Computed values

Crystal, Space group, System, Method, Result
Ge2LaPt, "Cmcm, orthorhombic", -, DFT-r2SCAN, superconducting critical temperature Tc at μ* = 0.10 1.6 K; superconducting critical temperature Tc at μ* = 0.16 0.50 K
SnH5C2PO3, "Cc, monoclinic", -, r2SCAN+rVV10, average Bader volume of Sn 24.9 Å3; average Bader volume of H 6.8 Å3; average Bader volume of C 10.6 Å3; average Bader volume of P 3.4 Å3; average Bader volume of O 15.6 Å3
MgO8Ru2, "P1, triclinic", -, r2SCAN+rVV10, electron effective mass for density of states calculations 5.7 m_e; Nc at 300 K 3.4e+20 cm^-3; ΔE to next CB (same spin) 0.03 eV; ΔE from CBM to opposite-spin CBM 0.22 eV; hole effective mass mp* 17 m_e; hole density-of-states effective mass 11 m_e
C12H13Cl3N4O, P-1, -, DFT-HSE06, calculated minimum direct band gap 2.81 eV; calculated fundamental gap including spin–orbit effects 2.60 eV
Ca4NSbSe, "Cmcm, orthorhombic", -, r2SCAN+rVV10, energy above hull (E_hull) 83 meV/atom; crystal binding energy relative to isolated atoms 4.27 eV atom⁻¹; density 3.64 g cm⁻³; SOC-corrected formation energy -1.535 eV atom⁻¹
Rb2ZnGeS4, Fddd, -, r2SCAN+rVV10, electron effective mass 0.68 m_e
BiScTeO6, P-31c, at 300 K, DFT-r2SCAN, phonon frequency below which 50% of the heat is carried 58 cm⁻¹; phonon frequency below which 90% of the heat is carried 318 cm⁻¹
AuBiO4, "I-4, tetragonal", -, r2SCANh, calculated band gap 1.5 eV